According to GGA-PBEsol, P$_{2}$S$_{4}$SrY$_{5}$ in P$\bar{3}$m1 has a volume of the unit cell of 261.5 Å³ and a number of atoms in the cell of 12.

According to r²SCAN, Ga$_{7}$Li$_{2}$ in Cm has a volume of the unit cell (Z = 4) of 680.0 Å³.